Ge₂ON₂ (Cmc2₁)
functional: r2SCAN with the gap of HSE06, with independent particles
film's extinction coefficient k at 365 nm: 0.00
film's refractive index n at 365 nm: 1.99